Calculations on VHfF₆ in No. 12 with r²SCAN+U yield a magnetic moment of 0.00 μB per atom.
With r²SCAN+rVV10 with HSE06 band edges, we obtain for SnS/ZrS₂ bilayer (remark: unreliable, as it has next to no gap) an electron barrier from the lower sheet into the upper of 1.614 eV.
With r²SCAN+U, we obtain for Rb2Pu(PO4)2 in P-3 a magnetisation of 0.20 T.
With r²SCAN + SOC, we obtain for CB electrons in K₃VO₈C in No. 8 (remark: The electrons are so heavy that they may hop rather than move in bands, which the calculation assumes) a highest power factor over relaxation time (300 K) of 3.9 ×10¹⁰ W/(m K² s), a highest power factor over relaxation time (600 K) of 2.7 ×10¹⁰ W/(m K² s) and a highest power factor over relaxation time (900 K) of 2.0 ×10¹⁰ W/(m K² s).
Calculations on the (110) surface of Zn3BeS4 in P-43m (ending in ZnBeS2 over S, from the bulk band edges) with HSE06 yield a surface ionization energy of 6.91 eV.
With r²SCAN+rVV10, we obtain for TiSeS in No. 11 a mean Bader basin volume (Ti) of 9.1 Å³, a mean Bader basin volume (Se) of 27.8 Å³ and a mean Bader basin volume (S) of 25.6 Å³.
Calculations on Pd2P3S in Pbcn with r²SCAN+rVV10 yield a magnetic moment of 0.00 μB per atom.
Calculations on Am₃Na₅O₈ in No. 166 with r²SCAN yield a sizes of spin moments (with spin-orbit coupling, Am) of 4.72 μB and a net spin moment (with spin-orbit coupling) of 15.50 μB per formula unit.
Calculations on electrons in CaTiTeO6 in P-31c with r²SCAN + SOC yield a highest power factor over relaxation time (300 K) of 8.5 ×10¹⁰ W/(m K² s), a highest power factor over relaxation time (600 K) of 17 ×10¹⁰ W/(m K² s) and a highest power factor over relaxation time (900 K) of 21 ×10¹⁰ W/(m K² s).
With HSE06, we obtain for a defect pair of Sc on the Al site and Li on the Al site in AlN (remark: shallow levels aren't counted) a highest stable charge of 1 e and a lowest stable charge of -2 e.
With r²SCAN+rVV10, we obtain for TaBaRbS₄ in No. 62 a band centre from the valence band top (filled shells, S 3p) of -1.84 eV.
Calculations on ordered Ga₂.₅Al₀.₅N₂As in No. 156 with MACE-MPA-0 (machine-learned potential) yield a volume of 15.2 Å³ per atom.